First-principles data

Q: What does MACE-MPA-0 (machine-learned potential) give for a Pd-for-Pt substitution in Y2Pt (space group Pnma, #62) (1 in 8)?
A: The ΔE_sub is 0.91 eV.

Task: estimate the hybrid DFT (HSE06) result for a Zn-for-Au substitution in δ-AuSn (space group P6_3/mmc, #194) (1 in 16).
Answer: ΔE_sub 0.26 eV

Task: estimate the SevenNet-0 (machine-learned potential) result for a Zn-for-Pd substitution (11-fold site) in Pd5AuAs (space group P4/mmm, #123) (1 in 20).
Answer: ΔE_sub -0.45 eV

Q: What does SevenNet-0 (machine-learned potential) give for O substituting for F (next to 1 Hf and 1 Li) in Li2CaHfF8 (space group I-4) (1 in 32)?
A: The ΔE_sub is 3.65 eV.

Task: estimate the hybrid DFT (HSE06) result for a N-for-O substitution (next to 1 Ge, 1 Hf and 1 Si) in HfGeSi2O8 (space group Cmm2, #35) (1 in 16).
Answer: ΔE_sub 4.99 eV

Q: What does DFT-PBEsol give for a Cu-for-Ni substitution (site 2 of 3) in Ni6Sb (space group P4/mmm, #123) (1 in 24)?
A: The ΔE_sub is -0.01 eV.

Task: estimate the hybrid DFT (HSE06) result for a Na-for-Ti substitution (6-fold site) in epsilon-titanium monoxide (1 in 18) (remark: doubtful: it includes the strain energy of another functional's geometry).
Answer: ΔE_sub 2.25 eV

Task: estimate the DFT-PBEsol result for a Mn-for-Si substitution in orthorhombic magnesium silicon nitride (space group Pna2_1, #33) (1 in 8).
Answer: ΔE_sub 3.99 eV

Q: What does DFT (r2SCAN) give for a Se-for-Te substitution in La4SbAs2Te (space group P2/m, #10) (1 in 4)?
A: The ΔE_sub is -0.69 eV.

Q: What does DFT-PBEsol give for a Hf-for-Ta substitution in TaRhCo4 (space group F-43m, #216) (1 in 4)?
A: The ΔE_sub is -0.49 eV.

Q: What does vdW-DF give for a Pd-for-Ni substitution in MoNiAl10 (space group R-3, #148) (1 in 4) (remark: doubtful: it includes the strain energy of another functional's geometry)?
A: The ΔE_sub is -0.47 eV.

Task: estimate the mBEEF result for Bi substituting for Sb in Pd5Cu2Sb (space group Fmmm) (1 in 4) (remark: doubtful: it includes the strain energy of another functional's geometry).
Answer: ΔE_sub 1.02 eV

Task: estimate the r²SCAN+SOC result for a Hf-for-Ti substitution (site 1 of 3) in Ti5Rh3 (space group P4/mmm, #123) (1 in 20) (remark: doubtful: it includes the strain energy of another functional's geometry).
Answer: ΔE_sub 0.04 eV

Q: What does r²SCAN+D3(BJ) give for La substituting for Y (9-fold site) in Y2I3 (space group C2/m) (1 in 12)?
A: The ΔE_sub is -0.04 eV.

Q: What does BEEF-vdW give for an Ag-for-Cu substitution in Ti2Ta2Ru3Cu (space group R3m, #160) (1 in 4) (remark: doubtful: it includes the strain energy of another functional's geometry)?
A: The ΔE_sub is 1.02 eV.

Q: What does SCAN+rVV10 give for a Pb-for-Bi substitution in BiIn3Se6 (space group P2_1/m, #11) (1 in 4) (remark: doubtful: it includes the strain energy of another functional's geometry)?
A: The ΔE_sub is 0.36 eV.